Calculated properties

When NaRb<sub>2</sub>TlI<sub>6</sub> (space group #148) is calculated with SevenNet-0 (machine-learned potential), the lowest zone-center optical phonon frequency (negative if imaginary) is 19.62 1/cm.
When CuInSiTe<sub>4</sub> (space group #82) is calculated with PBEsol+D3(BJ), the lowest zone-center optical phonon frequency (negative if imaginary) is 55.02 1/cm.
We ran rVV10 on orthorhombic copper germanate (remark: not the ground state) and found that its lowest zone-center optical phonon frequency (negative if imaginary) is 57.79 1/cm.
We ran DFT-r2SCAN on Cu<sub>2</sub>Ag<sub>3</sub> (space group #71) and found that its lowest zone-center optical phonon frequency (negative if imaginary) is 68.35 1/cm.
When SrPtAl (space group #189) is calculated with DFT-PBEsol, the lowest zone-center optical phonon frequency (negative if imaginary) is 57.59 1/cm, the phonon-limited basal-plane resistivity at 300 K is 47.46 uOhm cm, the phonon-limited electrical resistivity ρ<sub>c</sub> at 300 K is 54.61 uOhm cm, the electron-phonon coupling parameter is 0.474 and the electronic mean free path at T = 300 K is 5.595 nm.
When CoNi<sub>4</sub>Ru<sub>2</sub>Si<sub>4</sub> (space group #156) is calculated with PET-OMat-S (machine-learned potential), the lowest zone-center optical phonon frequency (negative if imaginary) is 53.57 1/cm.
When Ga3Al2N4P (space group R3m) (+1% biaxial strain in the (10-10) plane) is calculated with DFT-r2SCAN, the lowest zone-center optical phonon frequency (negative if imaginary) is 72.25 1/cm.
We ran PBEsol+D3(BJ) on α-lithium oxide (+1.5% uniaxial strain along [001]) and found that its lowest zone-center optical phonon frequency (negative if imaginary) is 485.0 1/cm.
We ran MACE-MPA-0 (machine-learned potential) on Pd2AuIn4 (space group C2/m) (+3% shear strain between [010] and [001]) and found that its lowest zone-center optical phonon frequency (negative if imaginary) is 50.36 1/cm.
We ran PET-OMat-S (machine-learned potential) on NbWOs<sub>6</sub> (space group #164) and found that its lowest zone-center optical phonon frequency (negative if imaginary) is 78.04 1/cm.
When V<sub>6</sub>Mn<sub>4</sub>CoPd (space group #139) is calculated with PET-OMat-S (machine-learned potential), the lowest zone-center optical phonon frequency (negative if imaginary) is 93.47 1/cm.
We ran DFT-r2SCAN on CrAu<sub>4</sub> (space group #87) (remark: not the ground state) and found that its lowest zone-center optical phonon frequency (negative if imaginary) is 65.76 1/cm.
We ran PET-MAD-S 1.6+D3(BJ) (machine-learned potential) on SrRu<sub>2</sub>O<sub>6</sub> (space group #162) (-4.5% biaxial strain in the (0001) plane) and found that its lowest zone-center optical phonon frequency (negative if imaginary) is 76.75 1/cm.
When VRh<sub>3</sub> (space group #221) is calculated with DFT (LDA), the lowest zone-center optical phonon frequency (negative if imaginary) is 139.0 1/cm.
We ran DFT-r2SCAN on MgPt2Ni (space group Cmmm) (+6.75% shear strain between [010] and [100]) and found that its lowest zone-center optical phonon frequency (negative if imaginary) is 63.04 1/cm.
We ran DFT-PBEsol on ZnCdSSe (space group #26) and found that its lowest zone-center optical phonon frequency (negative if imaginary) is 43.53 1/cm.
When Ir3WO8 (space group Immm) is calculated with DFT-PBEsol, the lowest zone-center optical phonon frequency (negative if imaginary) is 125.6 1/cm.
We ran HSEsol on AgAuSn<sub>2</sub> (space group #123) and found that its lowest zone-center optical phonon frequency (negative if imaginary) is 23.12 1/cm.
When HfSn<sub>2</sub>Te<sub>6</sub> (space group #164) is calculated with r2SCAN+D3(BJ), the lowest zone-center optical phonon frequency (negative if imaginary) is 14.42 1/cm.
When AuRhO2 (space group R-3m) is calculated with SevenNet-l3i5 (machine-learned potential), the lowest zone-center optical phonon frequency (negative if imaginary) is 95.04 1/cm.
We ran PET-OMat-S+D3(BJ) (machine-learned potential) on CaSn2Se3 (space group Immm) (+1.5% shear strain between [001] and [010]) and found that its lowest zone-center optical phonon frequency (negative if imaginary) is 47.35 1/cm.
When Co<sub>4</sub>Cu<sub>5</sub> (space group #139) is calculated with EAM (force field), the lowest zone-center optical phonon frequency (negative if imaginary) is 153.5 1/cm.
We ran DFT-PBEsol on Mg<sub>2</sub>CdZnSe<sub>4</sub> (space group #8) (+1.6% biaxial strain in the (001) plane) and found that its lowest zone-center optical phonon frequency (negative if imaginary) is 43.77 1/cm, its ε<sub>∞</sub> (isotropic average) is 5.963 and its n<sub>avg</sub> (long-wavelength limit, mean over directions) is 2.442.
When SrZnW2O8 (space group I-4) is calculated with DFT-PBEsol, the lowest zone-center optical phonon frequency (negative if imaginary) is -80.38 1/cm, the ε<sub>∞</sub> (isotropic average) is 4.433, the n<sub>avg</sub> (long-wavelength limit, mean over directions) is 2.106 and the refractive index difference n<sub>e</sub> − n<sub>o</sub> is 0.013.
When Rh<sub>7</sub>In (space group #225) is calculated with DFT-PBEsol, the lowest zone-center optical phonon frequency (negative if imaginary) is 101.3 1/cm.
We ran DFT-r2SCAN on RbAg<sub>3</sub>Te<sub>2</sub> (space group #164) (-0.8% biaxial strain in the (0001) plane) and found that its lowest zone-center optical phonon frequency (negative if imaginary) is 31.35 1/cm, its ε<sub>∞</sub> (isotropic average) is 5.146, its n<sub>avg</sub> (long-wavelength limit, mean over directions) is 2.269 and its refractive index difference n<sub>e</sub> − n<sub>o</sub> is -0.145.
We ran DFT-r2SCAN on cobalt hexafluorozirconate (CoZrF<sub>6</sub>) (space group #148) (at 3 GPa) and found that its lowest zone-center optical phonon frequency (negative if imaginary) is 117.6 1/cm.
When AgBC4N4 (space group P-43m) (+0.75% uniaxial strain along [111]) is calculated with DFT-PBEsol, the lowest zone-center optical phonon frequency (negative if imaginary) is 54.90 1/cm, the ε<sub>∞</sub> (isotropic average) is 2.629, the n<sub>avg</sub> (long-wavelength limit, mean over directions) is 1.621 and the refractive index difference n<sub>e</sub> − n<sub>o</sub> is 0.006.
When RuPt<sub>2</sub>Au (space group #123) is calculated with DFT-PBEsol, the lowest zone-center optical phonon frequency (negative if imaginary) is 67.38 1/cm, the phonon-limited basal-plane resistivity at 300 K is 11.66 uOhm cm, the phonon-limited electrical resistivity ρ<sub>c</sub> at 300 K is 16.63 uOhm cm, the electron-phonon coupling parameter is 0.386 and the electronic mean free path at T = 300 K is 6.302 nm.
When WIr2Ni (space group I4/mmm) is calculated with DFT-r2SCAN, the lowest zone-center optical phonon frequency (negative if imaginary) is 128.2 1/cm.
We ran PET-MAD-S 1.6+D3(BJ) (machine-learned potential) on Ba<sub>2</sub>PtSe (space group #123) and found that its lowest zone-center optical phonon frequency (negative if imaginary) is 41.58 1/cm.
We ran PET-OMat-S (machine-learned potential) on SrIr<sub>2</sub>B<sub>2</sub>N (space group #139) (at 5 GPa) and found that its lowest zone-center optical phonon frequency (negative if imaginary) is 114.9 1/cm.